Simulation summary

We ran r²SCAN on Zr4AuGaC2 (P-6m2, #187) and found that its C_abs/V of a small sphere in water (400–700 nm) is 15 μm²/μm³ and its C_abs/V of a small sphere in water (700–1350 nm) is 6.8 μm²/μm³.

We ran r²SCAN on the (0001) surface of Pb3TiO6 (R3) and found that its surface formation energy is 0.0 J/m^2.

When CdCuGe2P4 (I-4, #82) is calculated with HSE (remark: doubtful: it includes the strain energy of another functional's geometry), the heat of formation is -0.1 eV/atom.

When Ti3FeAl3Ge2 (P-62m) is calculated with r2SCAN with spin–orbit coupling, the orbital moment μ_L of Ti for spins parallel to the c axis is -0.005 μB and the Ti orbital magnetic moment (spin quantization axis along a) is -0.006 μB.

When In3GaP4 (P-43m) is calculated with r²SCAN, the η of the EFG at P is 0.00.

When Zr2RuB6 (Pbam, #55) is calculated with r²SCAN, the minimum B–B interatomic distance is 1.72 angstrom, the shortest Ru–B bond length is 2.29 angstrom and the shortest Zr–B bond length is 2.50 angstrom.

We ran r²SCAN on Zr2TiAuC (P4/mmm) and found that its heat of formation is -0.7 eV/atom.

We ran HSE on Ca2Bi (P4/nmm, #129) and found that its theoretical energy gap is 0.0 eV.

When TiNi14Sn (P4/mmm, #123) is calculated with r²SCAN, the average partial charge on titanium by Bader partitioning is 1.44 e, the average partial charge on nickel by Bader partitioning is -0.14 e and the average partial charge on tin by Bader partitioning is 0.59 e.

When Cu2Au5Zn5 (C2/m, #12) is calculated with r²SCAN, the density of states at the Fermi energy including spin-orbit interaction is 0.25 per eV per atom.

We ran HSE on Li4Fe3GaO8 (R-3m, #166) and found that its maximum atomic magnetic moment μ_max is 4.04 μB and its μ_0M_s is 1.21 T.

We ran r²SCAN on CuRhAl2 (P4/mmm, #123) and found that its volume is 13 Å^3/atom.